DFT results

- SrCd4Se2S3 in #71: DFT (r2SCAN) average volume per atom 22.8 A^3/atom
- titanium niobium oxide (TiNb2O7) in #8: DFT (r2SCAN) hull distance 24 meV per atom, cohesive energy 6.74 eV/atom, volumetric mass density 4.28 g/cm3; vs expt.: TiNb2O7 (monoclinic, C2/m): density = 4.34 g/cm³